Simulation summary

Q: What does r2SCAN give for cubic Tb4PdGa12 (#229)?
A: The Tb-5d N(EF) per eV per Tb atom is 0.23, the Pd-4d N(EF) per eV per Pd atom is 0.084, the Ga-4s N(EF) per eV per Ga atom is 0.052 and the Ga-4p N(EF) per eV per Ga atom is 0.12.

Q: What does r2SCAN give for BaLaCu2As2 (P-3m1)?
A: The Ba-5d N(EF) per eV per Ba atom is 1.06, the La-5d N(EF) per eV per La atom is 1.39, the La-4f N(EF) per eV per La atom is 0.092, the Cu-3d N(EF) per eV per Cu atom is 0.066, the As-4s N(EF) per eV per As atom is 0.003 and the As-4p N(EF) per eV per As atom is 0.10.

Q: What does r2SCAN+U give for tetragonal Ba2CoRuO6 (#139)?
A: The Ba-5d N(EF) per eV per Ba atom is 0.062, the Co-3d N(EF) per eV per Co atom is 0.29, the Ru-4d N(EF) per eV per Ru atom is 1.18 and the O-2p N(EF) per eV per O atom is 0.29.

Task: estimate the r2SCAN result for orthorhombic Rh3PtSn2 (#26).
Answer: Rh-4d N(EF) per eV per Rh atom 0.87, Pt-5d N(EF) per eV per Pt atom 0.40, Sn-5s N(EF) per eV per Sn atom 0.043 and Sn-5p N(EF) per eV per Sn atom 0.15

Task: estimate the r2SCAN result for orthorhombic Y4AuS2 (#63).
Answer: Y-4d N(EF) per eV per Y atom 0.61, Au-5d N(EF) per eV per Au atom 0.067 and S-3p N(EF) per eV per S atom 0.050

Q: What does r2SCAN give for triclinic NbRh4Pt2 (#1)?
A: The Nb-4d N(EF) per eV per Nb atom is 0.43, the Rh-4d N(EF) per eV per Rh atom is 1.37 and the Pt-5d N(EF) per eV per Pt atom is 0.85.

Task: estimate the r2SCAN result for Ni5RhCu2 (Immm).
Answer: Ni-3d N(EF) per eV per Ni atom 1.04, Rh-4d N(EF) per eV per Rh atom 1.09 and Cu-3d N(EF) per eV per Cu atom 0.30

Q: What does r2SCAN give for tetragonal LaScPd6 (#123)?
A: The La-5d N(EF) per eV per La atom is 0.43, the La-4f N(EF) per eV per La atom is 0.031, the Sc-3d N(EF) per eV per Sc atom is 0.31 and the Pd-4d N(EF) per eV per Pd atom is 0.093.